Computed values

Calculations on Ca2CuRh3O8 (space group Cm) with r²SCAN yield a computed band gap Eg of 0.2 eV.

Calculations on Ag2HgBr2I2 (space group P1) with DSH yield a computed band gap Eg of 3.4 eV.

Calculations on Li3NbO4 (space group Pmn21) with HSE yield a computed band gap Eg of 7.0 eV.

Calculations on the (10-11) surface plane of YAlSi2 (space group P-3m1) (film 13.5 angstroms in thickness) with r²SCAN+SOC yield a computed band gap Eg of 0.0 eV.

With HSE, we obtain for Na3TmSc2Se6 (space group C2/m) (remark: 4f levels left out) a computed band gap Eg of 2.4 eV.

In experiments on CoPS (pyrite-type derivative, tetragonal), the band gap is 0.4 eV (298 K). Calculations on CoPS (cobalt phosphosulfide) (space group P2_1/c) with HSE yield a computed band gap Eg of 1.3 eV.

Calculations on Sr2ZnO3 (space group C2/c) with DD-r²SCANH with spin-orbit coupling yield a computed band gap Eg of 5.4 eV.

Calculations on MnCo2Pd9 (space group P4/mmm) (cell parameters taken from MnCo2Ni9) with HSE yield a computed band gap Eg of 0.0 eV.